First-principles data

formula & space group & functional & mean net atomic charge of Ba from Bader analysis [e] & mean net atomic charge of Zn from Bader analysis [e] & mean net atomic charge of Ga from Bader analysis [e] \\
\hline
tetragonal BaZn$_{2}$Ga$_{2}$ intermetallic & #139 & r2SCAN & 1.21 & -0.14 & -0.46 \\